DFT results

Compound  Space group  Functional  Volume of the unit cell [Å³]  Number of formula units Z
hexagonal AlCu intermetallic  P63/mmc  PET-MAD-S 1.6 (machine-learned potential)  53.18  2